Q: What does r²SCAN give for Ni3La2Ge (P-6m2, no. 187)?
A: The conventional cell volume (Z = 1) is 120.5 Å³.

Q: What does PET-OMat-S (machine-learned potential) give for FeScLa2O6 (R-3, no. 148)?
A: The conventional cell volume (hexagonal axes, Z = 3) is 382.7 Å³.

Q: What does GGA-PBEsol give for B2CTe (I-42d, no. 122)?
A: The conventional cell volume is 181.9 Å³, the number of atoms in the cell is 16 and the volume per atom is 11.37 Å³.

Q: What does r²SCAN give for BeSiP2 (I-42d)?
A: The conventional cell volume is 267.0 Å³ and the number of formula units Z is 4.

Task: estimate the GGA-PBEsol result for MnIr8 (I4/mmm).
Answer: conventional cell volume (18 atoms) 247.6 Å³ and volume per atom 13.75 Å³

Task: estimate the r²SCAN result for silver aluminum ditelluride (AgAlTe2) (P41212, no. 92).
Answer: conventional cell volume 515.5 Å³ and number of atoms in the cell 16

Task: estimate the SevenNet-0 (machine-learned potential) result for ZrGa12 (Fm-3m).
Answer: conventional cell volume 1192 Å³ and number of formula units Z 4

Q: What does PET-OMAD-S (machine-learned potential) give for Bi2SSe2 (Pnma, no. 62)?
A: The conventional cell volume (Z = 4) is 523.0 Å³ and the volume per atom is 26.15 Å³.